First-principles data

[r²SCAN] trigonal ZrLi2F6, (10-10) slab, outermost layer LiF2, subsurface ZrF2: computed gap at face = 7.50 eV
[r²SCAN] N-Nb2O5, (30-1) slab, outermost layer O, subsurface NbO2: computed gap at face = 0.00 eV
[r2SCAN+rVV10] rhombohedral Sb2Te3 (space group R-3m, rhombohedral), (01-18) slab, outermost layer Te, subsurface Sb: computed gap at face = 0.29 eV
[r²SCAN] CuBi2KS4 (space group Cmc21, orthorhombic), (100) slab, outermost layer CuBi2KS4, subsurface CuBi2KS4: computed gap at face = 0.88 eV
[r²SCAN] AlCdGd3S7 (space group P63, hexagonal), (11-20) slab, outermost layer Gd, subsurface GdS3, S, Gd and S: computed gap at face = 2.06 eV
[r²SCAN] Ca2NbN3 (space group C2/c), (11-1) surface, ending in half a plane of Ca2N2 over CaNb: computed gap at face = 1.44 eV
[r2SCAN+U] Ruddlesden-Popper MnCa2O4 (space group I41/acd, tetragonal), (001) slab, outermost layer O, subsurface Ca: computed gap at face = 1.62 eV
[r²SCAN] SnGeF6 (space group Fm-3m, cubic), (111) slab, outermost layer half a layer of Sn, subsurface 3 F: computed gap at face = 4.14 eV
[r²SCAN] GaAlB2O6 (space group R-3, rhombohedral), (10-14) slab, outermost layer 2 O, subsurface GaAlB2O2: computed gap at face = 4.75 eV
[r²SCAN] YbHCl (space group P4/nmm, tetragonal), (001) slab, outermost layer Cl, subsurface Yb: computed gap at face = 0.55 eV
[r2SCAN+rVV10] CuO2F3 (space group P2/m, monoclinic), (10-2) slab, outermost layer half a layer of Cu, subsurface OF: computed gap at face = 0.18 eV
[r²SCAN] Li2TiF6 (space group P42/mnm), (101) surface, ending in LiF over F: computed gap at face = 5.11 eV